DFT (r2SCAN) run on monoclinic Sr4La4BeAl5HfReO24 (space group No. 8) finished: net moment = 0.00 μB/atom
DFT (r2SCAN) run on cubic Rb2SnH6 (space group No. 225) finished: mean electron mass = 0.41 m_e
DFT (r2SCAN) run on Pd5Au2Ga (space group I4/mmm) finished: bulk modulus = 172 GPa
hybrid DFT (HSE06) run on tetragonal Sc2Cu2In (space group No. 127), substitutional Pt on the Cu site (Pt_Cu), 1 in 12 finished: density of states within about 0.4 eV of the Fermi level = 0.524 states/eV per atom